First-principles data

compound  space group  case  functional  result
Ge4SeS3  Pm  -  HSE06  calculated E$_{g}$ 1.08 eV
FeTi$_{4}$S$_{8}$ (iron titanium sulfide)  C2/m  Fe 2p, reference: LaFePO, in space group 129  r2SCAN  core-electron binding energy (CEBE) measured from the Fermi level 706.92 eV; BE shift 0.12 eV; core-level binding energy shift due to initial-state effects 0.66 eV; screening contribution to ΔE$_{B}$ -0.54 eV